Calculated properties

* 2D heterostructure PtSe₂/GaS: HSE06 with r2SCAN's spin-orbit shift theoretical band gap Eg of GaS 3.30 eV, theoretical band gap Eg of PtSe₂ 1.74 eV
* CdI2 on MoO3: HSE06 with r2SCAN's spin-orbit shift (remark: unreliable, as it has next to no gap) theoretical band gap Eg of MoO₃ 3.04 eV, theoretical band gap Eg of CdI₂ 3.12 eV